compound & space group & functional & result \\
\hline
junction between Ga$_{0.25}$Al$_{0.75}$Sb and Ga$_{0.75}$In$_{0.25}$Sb, strained to InAs (001) & - & HSE06 with spin–orbit coupling & electron barrier from the first layer into the second -0.498 eV; hole barrier from the first layer into the second -0.404 eV; computed first layer's gap 1.313 eV; computed second layer's gap 0.411 eV \\
ScHfAu6 & Pmm2 & r²SCAN & plasma frequency 4.37 eV; rms Fermi velocity 6.08 ×10⁵ m/s; resistivity times mean free path 16.8 ×10⁻¹⁶ Ω m²; lowest plasma frequency 3.94 eV; highest plasma frequency 4.98 eV; resistivity times mean free path along best axis 13.2 ×10⁻¹⁶ Ω m² \\
Sc$_3$Hf$_5$N$_8$ & R-3m, rhombohedral & r²SCAN & electrons per atom (filled shells, Sc 3d) 1.6; band centre from the Fermi level (filled shells, Sc 3d) -4.19 eV; electrons per atom (filled shells, Hf 5d) 2.3; band centre from the Fermi level (filled shells, Hf 5d) -4.80 eV; electrons per atom (filled shells, N 2p) 4.2; band centre from the Fermi level (filled shells, N 2p) -5.31 eV \\
Hf$_4$CuC$_2$ & Cmcm, orthorhombic & r²SCAN & nearest neighbours (Hf–C) 2.26 Å; nearest neighbours (Hf–Cu) 2.60 Å \\